First-principles data

Task: estimate the r2SCAN+rVV10 result for hexagonal AlN (10-10) on top of cubic Fe (110) (remark: an idealized interface; this method failed its lab check).
Answer: inverse interfacial capacitance density in the static limit -1.3 m²/F and EOT increase with ions allowed to relax -0.5 Å

Task: estimate the r2SCAN+rVV10 result for hexagonal BeO (10-10) on top of hexagonal Ru (10-10) (remark: an idealized interface; this method failed its lab check).
Answer: inverse interfacial capacitance density in the static limit -0.8 m²/F and EOT increase with ions allowed to relax -0.3 Å